Simulation summary

1. ZrZnAl (space group P63/mmc): r2SCAN meta-GGA absorptive part of the interband relative permittivity at 0.5 eV 16, absorptive part of the interband relative permittivity at 0.75 eV 18, absorptive part of the interband relative permittivity at 1 eV 21, absorptive part of the interband relative permittivity at 1.25 eV 21, absorptive part of the interband relative permittivity at 1.5 eV 20, absorptive part of the interband relative permittivity at 2 eV 18